- Bi2GeSe4 [R-3m], holes: HSE06+SOC thermopower at 900 K for a doping level of 1e+18 cm⁻³ 63 μV K⁻¹, thermopower at 900 K for a doping level of 1e+19 cm⁻³ 323 μV K⁻¹, thermopower at 900 K for a doping level of 1e+20 cm⁻³ 300 μV K⁻¹, thermopower at 900 K for a doping level of 1e+21 cm⁻³ 144 μV K⁻¹
- Mo3Te2Se2S2 [P3m1, #156], electron transport: r²SCAN+SOC (remark: The undoped crystal's own electrons and holes change the coefficient by 10 μV/K or more up to 10²⁰ per cm³ at 300 K, up to 10²⁰ at 600 K and up to 10²⁰ at 900 K, and the second set's often at heavier doping and lower temperature too. Those values, of which some even have their sign reversed, hang on the overlap, and on giving electrons and holes the same relaxation time. r2SCAN can close a real gap. HSE06 gives these bands no gap) thermopower at 900 K for a doping level of 1e+18 cm⁻³ -1 μV K⁻¹, thermopower at 900 K for a doping level of 1e+19 cm⁻³ -2 μV K⁻¹, thermopower at 900 K for a doping level of 1e+20 cm⁻³ -16 μV K⁻¹, thermopower at 900 K for a doping level of 1e+21 cm⁻³ -34 μV K⁻¹
- Y2MoSiO8 [I-4, #82], electron transport: r²SCAN+SOC thermopower at 900 K for a doping level of 1e+18 cm⁻³ -785 μV K⁻¹, thermopower at 900 K for a doping level of 1e+19 cm⁻³ -587 μV K⁻¹, thermopower at 900 K for a doping level of 1e+20 cm⁻³ -388 μV K⁻¹, thermopower at 900 K for a doping level of 1e+21 cm⁻³ -191 μV K⁻¹
- MgHg4S5 [I-4m2, #119], electron transport: r²SCAN+SOC (remark: The undoped crystal's own electrons and holes change the coefficient by 10 μV/K or more up to 10¹⁸ per cm³ at 600 K and up to 10¹⁸ at 900 K, and the second set's often at heavier doping and lower temperature too. Those values hang on the gap, and on giving electrons and holes the same relaxation time. r2SCAN usually makes a gap too narrow) thermopower at 900 K for a doping level of 1e+18 cm⁻³ -183 μV K⁻¹, thermopower at 900 K for a doping level of 1e+19 cm⁻³ -157 μV K⁻¹, thermopower at 900 K for a doping level of 1e+20 cm⁻³ -61 μV K⁻¹